At the MACE-MPA-0 (machine-learned potential) level, NaLiV2Se3S in C2/m, No. 12 (-1.5% biaxial strain in the (001) plane) shows a cell volume per atom of 18.1 A^3/atom.